{"formula": "trigonal TlAg17In9Al9O36", "sg": "P3m1", "xc": "r2SCANh", "volume [Å³ per atom]": 13}
{"formula": "tetragonal BaCu2BiSb (barium copper bismuth antimonide)", "sg": "P4/nmm", "xc": "r2SCAN+rVV10", "real dielectric function ε1(633 nm)": 9.7, "imaginary part of the dielectric function at 633 nm": 9.7}
{"formula": "rhombohedral ordered Al0.2Ga0.8P0.8Sb0.2", "sg": "R3m", "xc": "GFN1-xTB (tight binding)", "volume [Å³ per atom]": 23}
{"formula": "Mn3Te8", "sg": "R-3", "xc": "HSE06", "calculated single-spin-channel band gap [eV]": 1.62}
{"formula": "monoclinic Th2OsAg intermetallic", "sg": "P2_1/m", "xc": "r2SCAN", "real dielectric function ε1(633 nm)": 0.58, "imaginary part of the dielectric function at 633 nm": 20}
{"formula": "tetragonal ordered PbZr0.5Ti0.5O3", "sg": "P4mm", "case": "Bi substitutional on Pb (Bi_Pb), under the most favorable growth conditions for the defect", "xc": "r2SCAN with HSE06 band edges", "remark": "further charges may be stable", "formation energy for EF in the middle of the band gap [eV]": 0.00}
{"formula": "monoclinic Rb2TbScTe4 (rubidium terbium scandium telluride)", "sg": "P2/m", "case": "Zr substitutional on Sc (Zr_Sc)", "xc": "r2SCAN+rVV10 with HSE06 band edges", "ZPL position for hole capture by a center of charge 0 [eV]": 1.12, "structural relaxation energy after a defect of charge 0 captures a hole [eV]": 0.24, "mean phonon energy ħω for hole capture at q = 0 [meV]": 18, "lower-bound estimate of the Huang–Rhys parameter S for hole trapping in charge state 0": 13.7, "classical NMP hole-capture barrier (initial charge state 0) [eV]": 0.79, "luminescence band maximum for radiative capture of a hole by the defect with charge 0 [eV]": 0.88}
{"formula": "hexagonal ordered Ti2CSi0.5Sn0.5", "sg": "P-6m2", "xc": "r2SCAN", "enthalpy of formation [eV/atom]": -0.9}